DFT results

BaSrSi [Pnma]
functional: DFT-r2SCAN
hole Frohlich coupling: 1.23
hole polaron binding: 29 meV
hole polaron mass: 2.6 m_e
mean longitudinal polar phonon: 23 meV

chalcopyrite Ga₀.₅Al₀.₅As [I4̄2d, #122]
functional: DFT-r2SCAN
hole Frohlich coupling: 0.233
hole polaron binding: 9.4 meV
hole polaron mass: 0.52 m_e
mean longitudinal polar phonon: 40 meV

Ba3SrCa2S6 [C2/m]
functional: r²SCAN+rVV10 and r²SCAN
hole Frohlich coupling: 2.37
hole polaron binding: 87 meV
hole polaron mass: 1.2 m_e
mean longitudinal polar phonon: 35 meV

monoclinic La₂MgPtO₆ [P2₁/c, #14]
functional: DFT-r2SCAN
hole Frohlich coupling: 3.67
hole polaron binding: 205 meV
hole polaron mass: 5.2 m_e
mean longitudinal polar phonon: 53 meV